## Sr2Pt2Si5Ge in Amm2
GGA-PBEsol results
formation energy from the elements: -0.72 eV/atom

## Hg2CdSeS2 in Imm2
r2SCAN+rVV10 results
formation energy from the elements: -0.38 eV/atom

## As4 B1 In4 Sb1 in R3m
AM05 results
DOS within ~0.2 eV of E_F: 0.035 states/eV per atom

## copper(III) fluoride in R-3c, gold incorporated on the copper sublattice (Au_Cu), on 1 of 8 sublattice sites
PET-MAD-S 1.6 (machine-learned potential) results
substitutional energy: 1.71 eV

## F5 In1 Mg1 in C2/c
r²SCAN results
total magnetic moment per atom: 0.00 μB per atom

## Fe6 Ge2 Sc1 Sn4 in P6/mmm
GGA-PBEsol results
plasma frequency per spin channel: 1.3 eV
density of states at the Fermi level per spin: 0.27 per eV per atom
λ_e-ph (spin-up and spin-down carriers, each): 0.45
λ_tr (each spin): 0.47

## Ge1 S1 Sn2 Te2 in P3m1, at 4 GPa
GGA-PBEsol results
remark: without LO-TO splitting
top zone-centre optical mode: 206 cm^-1

## orthorhombic Zn2SnO4(100) [spinel (110)]/t-ZrO2(100) heterojunction
r2SCAN+rVV10 with HSE06 band edges results
VBO (Zn2SnO4 − ZrO2): 1.02 eV
CBO (Zn2SnO4 − ZrO2): -1.86 eV

## Im-3m Fe(111) on P42/nmc HfO2(101), fit 2
r2SCAN+rVV10 results
remark: this method failed a lab check: work of separation
ideal work of separation (W_sep): 1.43 J/m2

## CaMg6Zn6 in P6/mmm
r²SCAN results
ε_2 at 0.5 eV excluding the intraband (Drude) term: 108
ε_2 at 0.75 eV excluding the intraband (Drude) term: 96
ε_2 at 1 eV excluding the intraband (Drude) term: 66
ε_2 at 1.25 eV excluding the intraband (Drude) term: 43
ε_2 at 1.5 eV excluding the intraband (Drude) term: 40
ε_2 at 2 eV excluding the intraband (Drude) term: 24

## Ag1 Cu2 F8 In1 in I-4
HSE results
magnitude of the largest Cu magnetic moment within atomic spheres: 0.82 Bohr magnetons

## Y2Cu2Sn in P4/mbm
r²SCAN results
Y-site V_zz: -5.01 ×10²¹ V/m²
EFG asymmetry parameter η at the Y site: 0.41
Cu-site V_zz: -3.42 ×10²¹ V/m²
EFG asymmetry parameter η at the Cu site: 0.51
magnitude of the Cu quadrupole coupling constant: 18.2 MHz
highest nuclear quadrupole resonance frequency of copper: 9.48 MHz

## cadmium germanium nitride in I-42d, antimony incorporated on the germanium sublattice (Sb_Ge)
HSE results
transition level ε(+1/0) measured from the VBM: 2.01 eV
donor ionization energy (+1/0): 0.02 eV

## Al3 Cu1 Pd1 in Cmc21
r²SCAN results
mean Bader effective charge Q_B of Pd: -2.67 e
mean Bader effective charge Q_B of Cu: -1.27 e
mean Bader effective charge Q_B of Al: 1.31 e

## Cs2ReO3Cl3 in Pnma
r2SCAN+rVV10 results
hull distance: 0.0 meV atom⁻¹
energy of cohesion: 4.36 eV/atom
ρ_calc: 4.47 g/cm3
E_form (SOC): -1.905 eV/atom

## Sr3Ga4O9 in P-1
r²SCAN results
elastic tensor component C11: 125 GPa
elastic tensor component C12: 53.1 GPa
elastic tensor component C13: 67.3 GPa
elastic tensor component C22: 138 GPa
elastic tensor component C23: 51.5 GPa
elastic tensor component C33: 140 GPa

## Ge2 Ni1 Sr2 in C2/m
r²SCAN results
ε_2 at 0.5 eV excluding the intraband (Drude) term: 33
ε_2 at 0.75 eV excluding the intraband (Drude) term: 16
ε_2 at 1 eV excluding the intraband (Drude) term: 14
ε_2 at 1.25 eV excluding the intraband (Drude) term: 13
ε_2 at 1.5 eV excluding the intraband (Drude) term: 11
ε_2 at 2 eV excluding the intraband (Drude) term: 12

## Ba4 Co6 F19 in C2
r2SCAN+U shifted to the HSE06 gap results
calculated absorption onset relative to the band gap: 0.05 eV
energy at which direct absorption first reaches 10 per micrometre: 2.09 eV

## K1 Te2 Ti1 in P2/c
r²SCAN results
remark: the magnetic order is undecided
largest site-resolved magnetic moment: 0.96 Bohr magnetons
magnetic polarization J: 0.10 T

## Ca1 Mo3 O13 P3 in P21/m
r2SCAN+U results
magnetic polarization J: 0.13 T

## Nb2GaC MAX phase in P63/mmc, (0001) surface, sites: 2
the study of adsorption in the RPA (on RPBE's orbitals and structures) results
RPA site-preference energy of CO (top minus best other site): 0.80 eV

## Al1 Ga1 In1 P3 in P3m1
GGA-PBEsol results
calculated VBM–CBM gap: 1.06 eV

## Ni3Mn2Cr(PO4)6 in P1
r2SCAN+U results
on-site magnetic moment m_Cr: 1.80 Bohr magnetons

## Ga1 La1 Te2 in P21/m, tellurium-site vacancy (V_Te), crystallographic site 2e, x/a = 0.72, y/b = 0.25, z/c = 0.93
HSE results
remark: further charges may be stable
transition level ε(+2/+1) measured from the VBM: 0.77 eV
transition level ε(+2/+1) measured down from the CBM: 0.75 eV
transition level ε(+1/0) measured from the VBM: 0.80 eV
donor ionization energy (+1/0): 0.72 eV
transition level ε(0/-2) measured from the VBM: 1.16 eV
transition level ε(0/-2) measured down from the CBM: 0.36 eV

## Ir1 Rh3 in I4/mmm, ruthenium incorporated on the rhodium sublattice (Ru_Rh) (site 1 of 2), on 1 of 24 sublattice sites
r2SCAN+rVV10 results
substitutional energy: 0.08 eV

## Ag1 Cu1 Zr2 in P4mm
r²SCAN results
remark: metallic, and in good metals electrons carry most of the heat
κ_el at room temperature from the Wiedemann–Franz relation: 40 W/m·K
K/μ: 2.38
speed of longitudinal sound waves: 4.85 km/s
transverse sound velocity: 2.51 km/s
mean sound speed: 2.81 km/s
Debye characteristic temperature: 316 K
κ_min: 0.78 W/m·K

## Co2 Hf1 Mg1 in P4/mmm
r2SCAN+SOC results
MAE density: 2.22 MJ/m³
magneto-crystalline anisotropy energy E_MCA: 0.42 meV per magnetic atom

## Ba3 Nb1 O9 V2 in Cm
r2SCAN+U results
total magnetic moment per atom: 0.00 μB per atom

## americium oxybromide in P4/nmm
GGA-PBEsol results
largest on-site spin moment: 6.004 Bohr magnetons

## C5H12ClN3O2 in P21
r2SCAN+rVV10 results
energy separation ΔE to the next valence band: 0.00 eV

## alpha-nickel molybdate(11-1) surface in C2/m, outermost layer 3 O, subsurface Mo, from the bulk band edges
r2SCAN+U results
E_vac − E_CBM: 4.83 eV

## IrRu3 in Cmmm
vdW-DF3-opt2 results
volume per atom: 13.8 Å³ per atom